C6N16 [P6_3/m]
functional: Boltzmann equation in the hybrid HSE06+D3
remark: relaxed again to a c axis 8% shorter than its try's
HSE06 mean relative line width of the phonon modes at 300 K from the Peierls-Boltzmann equation: 29.99 %